Calculated properties

Calculations on electrons in MgZn2O3 in Immm with HSE06 + SOC yield a thermoelectric power at 300 K and a carrier density of 1e+18 cm⁻³ of -326 uV/K, a thermoelectric power at 300 K and a carrier density of 1e+19 cm⁻³ of -146 uV/K and a thermoelectric power at 300 K and a carrier density of 1e+20 cm⁻³ of -39 uV/K. With DFT (r2SCAN), we obtain for Sr2PdCuAs4 in Amm2 a reflectivity at 450 nm of 34 %, a reflectivity at 550 nm of 43 %, a reflectivity at 633 nm of 51 % and a reflectivity at 650 nm of 53 %. Calculations on trigonal Ca2Hf7O16 in P-31m, No. 162 with DFT (r2SCAN) yield a modulus of rigidity of 96 GPa and a Young's modulus E of 246 GPa. With hybrid DFT (HSE06), we obtain for MgHfCuIn in Imm2 a calculated energy gap of 0.00 eV.